Simulation summary

## Ca2Al(OH)6I·2H2O [P1]
r²SCAN+rVV10 results
volume of the unit cell: 248.2 Å³
number of formula units Z: 1

## Ga2AlLa3Ca3Si3 [C2]
r²SCAN results
volume of the conventional unit cell (24 atoms): 631.4 Å³
volume per atom: 26.31 Å³

## 2H-carborundum
r²SCAN+rVV10 results
unit-cell volume: 41.24 Å³
number of atoms in the cell: 4

## Bi2Ag3K3 [R-3m]
r²SCAN+rVV10 results
volume of the unit cell (hexagonal axes): 744.2 Å³
number of atoms in the cell: 24

## Hf4ON [P21/c]
r²SCAN results
volume of the conventional unit cell (Z = 2): 183.2 Å³

## ordered PtSi0.75Ge0.25 [Pm]
PBE results
cell volume V: 126.3 Å³
number of atoms in the cell: 8

## Zr2GeC [R3m]
PBEsol results
unit cell volume (hexagonal axes): 193.8 Å³
number of formula units Z: 3

## SnCdCa2 [Fm-3m]
PET-MAD-S 1.6 (machine-learned potential) results
unit cell volume: 441.7 Å³
number of atoms in the cell: 16
volume per atom: 27.61 Å³

## PdNb3 [Pm-3n]
LAK results
volume of the unit cell: 145.2 Å³
number of atoms in the cell: 8

## LaYO3 [P-3m1]
LDA results
cell volume V: 142.2 Å³
number of atoms in the cell: 10

## titanium(IV) oxide [P3221]
revPBE results
unit-cell volume (9 atoms): 183.0 Å³

## chalcopyrite manganese germanium phosphide
HSEsol results
conventional cell volume (16 atoms): 329.0 Å³
volume per atom: 20.56 Å³

## Al2AsP [P3m1]
PBE+D3 results
volume of the conventional unit cell: 87.53 Å³
number of formula units Z: 1

## Nb4VW3 [Cmmm]
HSE06 results
volume of the unit cell (16 atoms): 260.9 Å³
volume per atom: 16.31 Å³

## NbTiLaO6 [P312]
r²SCAN results
unit-cell volume: 121.6 Å³
number of formula units Z: 1
volume per atom: 13.51 Å³

## LaNa3Se3 [R-3]
r²SCAN results
unit cell volume (hexagonal axes, Z = 6): 1214 Å³

## zinc-blende CdTe [F-43m]
PBEsol results
unit-cell volume (Z = 4): 270.8 Å³

## PbSnSr6NF [F-43m]
PBEsol results
unit cell volume: 1110 Å³
number of atoms in the cell: 40

## AlCdSiN3 [P21]
SevenNet-0 (machine-learned potential) results
volume of the conventional unit cell: 139.1 Å³
number of atoms in the cell: 12
volume per atom: 11.59 Å³

## indium monobismuthide [P4/nmm]
LDA results
unit cell volume: 114.5 Å³
number of formula units Z: 2
volume per atom: 28.62 Å³

## Na2KBN2 [I4/mmm]
r²SCAN+rVV10 results
unit cell volume: 179.3 Å³
number of formula units Z: 2

## In3As2P [Cmc21]
SOGGA results
unit-cell volume: 645.9 Å³
number of atoms in the cell: 24
volume per atom: 26.91 Å³

## Au2GeSTe2 [P3m1]
r²SCAN results
unit cell volume (6 atoms): 134.1 Å³
volume per atom: 22.35 Å³

## Ni2HfMg2 [I4mm]
r²SCAN results
volume of the conventional unit cell: 495.0 Å³
number of atoms in the cell: 30